We ran r²SCAN on YCu4P3 (space group P4/mmm) and found that its CIE L* is 74, its a* value is -2, its b* is 0.00 and its chroma C* is 2. When Cr4GaAl (space group P4/mmm) is calculated with r²SCAN, the CIE L* is 77, the a* value is -3, the b* is -1 and the chroma C* is 3. When Y2RhAl3 (space group R-3m) is calculated with r²SCAN, the CIE L* is 78, the a* value is 6, the b* is 6 and the chroma C* is 9. When Mn₂NbAl (space group Fm-3m) is calculated with r²SCAN, the CIE L* is 75, the a* value is 2, the b* is -2 and the chroma C* is 3. We ran r²SCAN on Ti2Fe3Si (space group P63/mmc) and found that its CIE L* is 81, its a* value is -1, its b* is 4 and its chroma C* is 4. When Nb₁₂Au₃Al (space group Pmmm) is calculated with r²SCAN, the CIE L* is 84, the a* value is 1, the b* is 2 and the chroma C* is 2. We ran r²SCAN on Sc₆As₂PS₃ (space group C2/m) and found that its CIE L* is 59, its a* value is -2, its b* is -6 and its chroma C* is 6. We ran r²SCAN on YAg₆Sn₆ (space group Immm) and found that its CIE L* is 86, its a* value is 0.00, its b* is 2 and its chroma C* is 2. When Y₃Pd₁₂Ag (space group P4/mmm) is calculated with r²SCAN, the CIE L* is 74, the a* value is -1, the b* is -7 and the chroma C* is 7. When ordered Ag₃In₀.₈Al₀.₂ (space group P4/mmm) is calculated with r²SCAN, the CIE L* is 93, the a* value is -3, the b* is 10 and the chroma C* is 10. We ran r²SCAN on La₂Pt₃Cu (space group Fmmm) and found that its CIE L* is 77, its a* value is -3, its b* is -1 and its chroma C* is 3. We ran r²SCAN on Hf₄AlSnC₂ (space group P-6m2) and found that its CIE L* is 73, its a* value is 4, its b* is 1 and its chroma C* is 4. When Ca₂CuGa₃ (space group Pmm2) is calculated with r²SCAN, the CIE L* is 84, the a* value is 2, the b* is 20 and the chroma C* is 20. We ran r²SCAN+rVV10 on AgCoTe2 (space group R-3m) and found that its CIE L* is 69, its a* value is 6, its b* is 1 and its chroma C* is 6. We ran r²SCAN on La₂InN (space group Cmcm) and found that its CIE L* is 78, its a* value is -3, its b* is 10 and its chroma C* is 10. When Ca₅PtAu₄ (space group P4/mmm) is calculated with r²SCAN, the CIE L* is 78, the a* value is 1, the b* is 3 and the chroma C* is 3.